Calculated properties

formula  symmetry  theory  result
ordered LiBr$_{0.5}$I$_{0.5}$  P4/mmm  HSE06  volume of the conventional unit cell (4 atoms) 95.29 Å³
lutetium copper silicide LuCuSi  P6$_{3}$/mmc  BEEF-vdW  conventional cell volume 106.3 Å³; number of atoms in the cell 6
jamesonite Pb$_{4}$FeSb$_{6}$S$_{14}$  -  MS2  volume of the conventional unit cell (50 atoms) 1176 Å³
AuPd$_{4}$ intermetallic  I4/mmm  EAM (force field)  unit cell volume (10 atoms) 151.7 Å³; volume per atom 15.17 Å³
Pt6In  P63/m  r2SCAN  cell volume (Z = 2) 223.0 Å³; volume per atom 15.93 Å³
Ba2HfS2Se2  I4/mmm  r2SCAN  unit cell volume (Z = 2) 404.8 Å³
normal spinel MgAl$_{2}$O$_{4}$  -  PET-MAD-S 1.6 (machine-learned potential)  unit cell volume 526.9 Å³; number of atoms in the cell 56; volume per atom 9.409 Å³
C17H16ClN2O2P  P-1  r²SCAN+rVV10  conventional cell volume 792.5 Å³; number of formula units Z 2
Tl4H3F  I4/mmm  PBEsol  conventional cell volume 298.1 Å³; number of formula units Z 2
ordered Cs$_{1.5}$Rb$_{0.5}$Se  Fmmm  PBEsol  unit-cell volume (48 atoms) 2223 Å³
Al  Cmcm  MS-PBEl  cell volume V (4 atoms) 70.34 Å³
strontium ytterbium ruthenium oxide Sr$_{2}$YbRuO$_{6}$  P2$_{1}$/c  r2SCAN  volume of the unit cell 268.0 Å³; number of formula units Z 2
Li$_{3}$Ni$_{2}$Ga$_{3}$ intermetallic  Pn$\bar{3}$m  r2SCAN  volume of the conventional unit cell 198.4 Å³; number of atoms in the cell 16; volume per atom 12.40 Å³
Sn$_{2}$Te$_{2}$SeS  Pm  PET-MAD-S 1.6 (machine-learned potential)  unit cell volume 177.6 Å³; number of formula units Z 1; volume per atom 29.60 Å³
copper aluminum telluride CuAlTe$_{2}$  I$\bar{4}$2d  PET-OMat-S (machine-learned potential)  volume of the unit cell 447.6 Å³; number of formula units Z 4; volume per atom 27.98 Å³
half-Heusler ScPtSb  F-43m  WC  cell volume V 252.2 Å³; number of formula units Z 4
Cu$_{2}$HgSiSeS$_{3}$  Cm  r2SCAN  volume of the unit cell (Z = 2) 319.8 Å³
SiGe  Amm2  PBEsol  cell volume 340.8 Å³; number of formula units Z 8
NaSrBi intermetallic  P$\bar{6}$2m  r²SCAN+rVV10  volume of the conventional unit cell 296.8 Å³; number of formula units Z 3; volume per atom 32.98 Å³
zirconium molybdenum nitride Zr$_{4}$MoN$_{5}$  R$\bar{3}$m  MACE-MPA-0 (machine-learned potential)  unit cell volume (hexagonal axes, Z = 3) 357.6 Å³
Cs2CoPd2Se4  Fmmm  HSE06  cell volume (Z = 4) 1101 Å³
ZnGePAs  Cc  HSE06  volume of the conventional unit cell (Z = 4) 342.3 Å³
barium tin fluoride Ba$_{25}$SnF$_{54}$  P1  r2SCAN  unit cell volume (Z = 1) 1602 Å³
CaZnTeO5  C2/c  r2SCAN  unit-cell volume (32 atoms) 414.4 Å³; volume per atom 12.95 Å³